First-principles data

Calculations on rhombohedral Au4Zn2AlSn (R-3m, #166) with r2SCAN yield a Drude plasma frequency of 8.01 eV, a Fermi velocity vF (rms) of 11.9 ×10⁵ m/s, a ρ0λ product of 9.49 ×10⁻¹⁶ Ω m², a min. plasma freq. of 7.87 eV, a Drude plasma energy (maximum over directions) of 8.28 eV and a resistivity scaling figure of merit ρλ for the best axis of 9.03 ×10⁻¹⁶ Ω m². With r2SCAN+U+rVV10, we obtain for trigonal AgNi2I6 (P-31m, #162) an electronic density of states N(EF) with SO coupling of 0.60 per eV per atom. With r2SCAN, we obtain for orthorhombic ZrNbN2 (Pmma, #51) (in the TaNbN2 lattice) a near-Fermi-level density of states (DOS, window half-width ≈ 0.2 eV) of 0.364 states/eV per atom. Calculations on rhombohedral BiNi2FeO6 (R3, #146) with r2SCAN+U yield a 11 component of the elastic stiffness tensor in Voigt notation of 299 GPa, a 12 component of the elastic stiffness tensor in Voigt notation of 139 GPa, a 13 component of the elastic stiffness tensor in Voigt notation of 124 GPa, a 33 component of the elastic stiffness tensor in Voigt notation of 252 GPa, a 44 component of the elastic stiffness tensor in Voigt notation of 83.5 GPa and a 14 component of the elastic stiffness tensor in Voigt notation of -0.3 GPa. With r2SCAN+rVV10 with HSE06 band edges, we obtain for Li on Mg's site in MgCd2ZnSe4 (I-4) (remark: further charges may be stable) a charge-state transition level (1+/1−) referenced to the VBM of 0.18 eV and a charge-state transition level (1+/1−) under the CBM of 2.04 eV. Calculations on orthorhombic Ca(ClO2)2 (Ccce, #68) (at a temperature of 300 K) with r2SCAN+rVV10 yield a κ-weighted median phonon group velocity for transport along the most conductive direction of 2.6 km/s and a median lifetime of heat-carrying phonons along the direction of highest thermal conductivity of 4.4 ps. With r2SCAN, we obtain for hexagonal Hf4ZnGeC2 (P-6m2, #187) an imaginary part of the interband dielectric function at 3 eV of 11 and an imaginary part of the interband dielectric function at 5 eV of 7.3. Calculations on CePd6Bi (P4/mmm) with r2SCAN yield an imaginary part of the interband dielectric function at 0.5 eV of 55, an imaginary part of the interband dielectric function at 0.75 eV of 55, an imaginary part of the interband dielectric function at 1 eV of 41, an imaginary part of the interband dielectric function at 1.25 eV of 29, an imaginary part of the interband dielectric function at 1.5 eV of 22 and an imaginary part of the interband dielectric function at 2 eV of 20. With r2SCAN, we obtain for trigonal Mn2RuC6P6 (P-31m, #162) (remark: not the ground state) a lowest zone-centre optic mode frequency (negative when imaginary) of 45.34 cm^-1. With HSE06, we obtain for Cu(Cd) in tetragonal Cu2CdGeTe4 (I-42m, #121) a charge-state transition level (0/1−) referenced to the VBM of 0.04 eV and a charge-state transition level (0/1−) under the CBM of 0.65 eV. With r2SCAN, we obtain for hcp Re a percent change in lattice parameter a per 1% change in volume of 0.34 and a relative change in cell parameter c (%) for a relative volume change of 1% of 0.33. With r2SCAN, we obtain for cubic W2Mn21C6 (Fm-3m, #225) a shortest Mn–C bond length of 2.07 angstrom, a dNN(Mn–Mn) of 2.40 angstrom and a shortest W–Mn bond length of 2.48 angstrom.